r2SCAN run on Co1 Si1 Ti1 in P6̄2m, #189 finished: frequency of the lowest Γ-point optical mode (negative values denote imaginary frequencies) = 101.2 cm-1
r2SCAN run on Cu1 Mn3 N4 (105) in I4/mmm, #139 finished: E_surf = 1.2 J/m^2
r²SCAN+rVV10 with HSE06 band edges run on P2/c ZnWO4(010) on P42/mnm SnO2(100) finished: band offset VBM(ZnWO₄) − VBM(SnO₂) = 0.0917 eV, band offset CBM(ZnWO₄) − CBM(SnO₂) = 1.59 eV
r2SCAN run on N1 O2 Re1 Sr1 in Pmma, #51 finished: volume per atom = 12 Å3/atom